Compound, Symmetry, Case, Functional, Result
AgCs2H6Ir, P-3m1, -, r²SCAN, m_n* parallel to the (001) plane 0.94 m0; electron effective mass along the c axis 1.1 m0
Ba2MgP2, Cmc21, "neutral Ba vacancy, site 4a at 0 0.04 0, Ba-rich", r2SCAN+rVV10, E_f (unrelaxed) 5.29 eV; ΔM_tot 0.0 μ_B